{"compound": "VMoO₅ (vanadyl molybdate)", "space_group": "P4/n", "system": "bands: r2scan", "method": "r²SCAN", "frontier d-band width [eV]": 0.84, "dominant hopping parameter t for the frontier d bands [eV]": 0.100, "dimensionality of the strong-hopping network": 2, "spread of the on-site energies of the frontier d orbitals [eV]": 0.00}